First-principles data

Task: estimate the r2SCAN meta-GGA result for NiPtCo6 (space group P4/nmm).
Answer: cell volume per atom 11.5 Å^3/atom

Task: estimate the HSE06 hybrid DFT result for Al7P2As3Sb2 (space group R3m) (+3% equibiaxial strain in (10-10)).
Answer: calculated bandgap 0.64 eV

Task: estimate the r2SCAN meta-GGA result for ScHfPdAu (space group F-43m).
Answer: density 11.7 g/cm³

Task: estimate the r2SCAN+rVV10 result for Tl4TiO4(112) surface (space group I-4).
Answer: surface formation energy 0.40 J/m2

Q: What does r2SCAN meta-GGA give for Sr2PrCu2GaO7 (space group Ima2) (remark: 4f levels left out)?
A: The calculated energy gap of the non-polar reference is 0.38 eV.

Q: What does r2SCAN meta-GGA give for La2HfN2Te2 (space group I4/mmm)?
A: The mean polar LO phonon energy is 37 meV.

Q: What does HSE06 hybrid DFT give for Sr3CoInO6 (space group R-3c)?
A: The calculated minimum direct band gap is 4.50 eV and the calculated band-gap energy (incl. SOC) is 4.34 eV.

Q: What does r2SCAN+rVV10 give for ZrNCl monolayer supported on Sb(0001)?
A: The energy per unit area to separate the interface into unrelaxed slabs is 0.198 J/m2, the vertical separation dz at the interface is 3.519 Å, the contact work function is 4.333 eV and the vacuum level shift on adding the 2D layer is 0.429 eV.

Task: estimate the r2SCAN+SOC result for holes in Cu2MgS2 (space group P-3m1).
Answer: Seebeck coefficient S at room temperature and doping concentration 1e+18 cm⁻³ 600 uV/K, Seebeck coefficient S at room temperature and doping concentration 1e+19 cm⁻³ 402 uV/K, Seebeck coefficient S at room temperature and doping concentration 1e+20 cm⁻³ 204 uV/K and Seebeck coefficient S at room temperature and doping concentration 1e+21 cm⁻³ 46 uV/K

Task: estimate the DFT (PBEsol) result for Ba3In2Ge4(001) surface (space group C2/m) (t_film = 17.4 Å).
Answer: calculated bandgap 0.00 eV

Task: estimate the revPBE result for KVO3 (space group Pbcm).
Answer: high-frequency dielectric constant ε∞ 2.95

Task: estimate the r2SCAN meta-GGA result for Sr2La2MgTi3O12 (space group P1).
Answer: electron Fröhlich parameter αe 3.08, Eb (electron polaron) 239 meV, effective mass of the electron polaron 3.0 m0 and mean polar LO phonon energy 75 meV

Task: estimate the DFT (PBEsol) result for YbPd2Si2 (space group I4/mmm).
Answer: lowest zone-center optical phonon frequency (negative if imaginary) 97.10 1/cm

Task: estimate the r2SCAN meta-GGA result for EuNi2SiP (space group I4mm).
Answer: electric field gradient Vzz at Eu -1.84 ×10²¹ V/m², asymmetry parameter of the electric field gradient at Eu 0.17, absolute value of the nuclear quadrupole coupling constant of europium 40.1 MHz, maximum europium nuclear quadrupole resonance (NQR) frequency 12.0 MHz, electric field gradient Vzz at Ni -1.07 ×10²¹ V/m² and asymmetry parameter of the electric field gradient at Ni 0.04

Q: What does BEEF-vdW give for a phosphorus substitutional on sulfur (P_S) (site 3 of 3) in Sc6GeS5 (space group C2/m) (1 out of 20) (remark: doubtful: it includes the strain energy of another functional's geometry)?
A: The energy of substitution is 0.51 eV.

Task: estimate the DFT (PBEsol) result for Ca4AuZn (space group P4/mmm).
Answer: calculated bandgap 0.00 eV

Task: estimate the r2SCAN meta-GGA result for a neutral zirconium-site vacancy (V_Zr) in HfZr3O8 (space group P1) (1a position, fractional coordinates 0.53, 0.5, 0.06, zirconium-rich environment).
Answer: net moment change 0.0 μ_B

Task: estimate the r2SCAN+SOC result for n-type carriers in BaSi(AsO4)2 (space group C2/m).
Answer: Seebeck coefficient S at room temperature and doping concentration 1e+18 cm⁻³ -400 uV/K, Seebeck coefficient S at room temperature and doping concentration 1e+19 cm⁻³ -210 uV/K and Seebeck coefficient S at room temperature and doping concentration 1e+20 cm⁻³ -67 uV/K

Task: estimate the r2SCAN meta-GGA result for VCoSi (space group F-43m).
Answer: phonon contribution to the Helmholtz free energy (T = 50 K) 54 meV atom⁻¹, phonon contribution to the Helmholtz free energy (T = 100 K) 54 meV atom⁻¹, phonon contribution to the Helmholtz free energy (T = 200 K) 46 meV atom⁻¹, phonon contribution to the Helmholtz free energy (T = 298 K) 30 meV atom⁻¹, phonon contribution to the Helmholtz free energy (T = 600 K) -59 meV atom⁻¹ and phonon contribution to the Helmholtz free energy (T = 1000 K) -234 meV atom⁻¹

Q: What does r2SCAN+rVV10 give for Al2O3-MgO-GeO2-SiO2 glass (molar ratio 43.9:24.5:20.1:11.5) (remark: a learned potential made the glass; this method failed its lab check; its conductivities tend to be low)?
A: The Allen–Feldman thermal conductivity κAF at T = 600 K is 1.51 W m⁻¹ K⁻¹.

Task: estimate the r2SCAN meta-GGA result for Hf4FeCo2 (space group R-3m).
Answer: cell volume per atom 17.2 Å^3/atom

Q: What does r2SCAN meta-GGA give for Ni4CuSi (space group C2/m)?
A: The maximum ρλ over the transport axes is 10.1 ×10⁻¹⁶ Ω m².

Task: estimate the r2SCAN meta-GGA result for Ti6C2N (space group P4_2/mnm).
Answer: root mean square atomic displacement (Ti, ∥ c, 298 K) 0.057 Å, rms displacement of Ti perpendicular to c at 298 K 0.061 Å, root mean square atomic displacement (C, ∥ c, 298 K) 0.060 Å, rms displacement of C perpendicular to c at 298 K 0.066 Å, root mean square atomic displacement (N, ∥ c, 298 K) 0.059 Å and rms displacement of N perpendicular to c at 298 K 0.063 Å

Q: What does DFT (PBEsol) give for BaDyO6I (space group P312)?
A: The net magnetization is 0.56 μB/atom.